{"compound": "La2CoRh4P3", "space_group": "P-4m2", "method": "r2SCAN+SOC", "spin magnetisation [T]": 0.17}
{"compound": "cubic NiMn₃", "space_group": "Fm3̄m", "method": "r2SCAN+SOC", "spin magnetisation [T]": 1.02}
{"compound": "orthorhombic ZnPt₅Ni₂", "space_group": "Pbam", "method": "r2SCAN+SOC", "spin magnetisation [T]": 0.29}
{"compound": "Sc5Co4Sn", "space_group": "P4/mmm", "method": "r2SCAN+SOC", "spin magnetisation [T]": 0.12}
{"compound": "tetragonal Al₂CuIr₂VTi₂", "space_group": "P4̄m2", "method": "r2SCAN+SOC", "spin magnetisation [T]": 0.22}
{"compound": "orthorhombic ScMnZnS₄", "space_group": "Imma", "method": "r2SCAN+SOC", "spin magnetisation [T]": 0.34}
{"compound": "cubic AlWMn₂", "space_group": "Fm3̄m", "method": "r2SCAN+SOC", "spin magnetisation [T]": 1.07}
{"compound": "monoclinic NiFe", "space_group": "C2/m", "method": "r2SCAN+SOC", "spin magnetisation [T]": 1.80, "experimental value": "NiFe (Fm-3m): saturation magnetisation = 1.6 T (nominal composition, typical value)"}